{"compound": "Au2SbS2", "space_group": "C2/m", "method": "r2SCAN meta-GGA", "cell volume per atom [A^3/atom]": 25.4}
{"compound": "La3Rh2Sn4", "space_group": "C2/m, #12", "method": "r2SCAN meta-GGA", "cell volume per atom [A^3/atom]": 26.2}
{"compound": "Sc2Si3", "space_group": "Fdd2, #43", "method": "PET-OMAD-S (machine-learned potential)", "cell volume per atom [A^3/atom]": 16.2}
{"compound": "Ta0.5Au0.5", "space_group": "Im-3m, #229", "system": "randomly substituted solid solution", "method": "r2SCAN meta-GGA", "remark": "The cell didn't keep the structure that is given, since it was strained by 19%, so its values are those of a distorted form", "cell volume per atom [A^3/atom]": 17.6}